Simulation summary

At the DFT-PBEsol level, HfTaNbN3 (I4mm) shows an E_f of -1.44 eV/atom.
According to HSE (25% exact exchange in Si, 33% in Ge), silicon alloyed with 40% germanium and grown at 900 °C with 10^19.63 gallium atoms per cubic centimeter has an acceptor level E_A of 0.0347 eV.
According to r2SCAN+rVV10, Ga4B9N9Se4 (R-3m) has a D_calc of 3.73 g cm⁻³, a ΔE vs. competing phases of 7 meV/atom and an atomization energy per atom of 5.90 eV/atom.
At the hybrid DFT (HSE06) level, Li4FeAs2 (Pma2) shows a calculated band gap of 1.46 eV.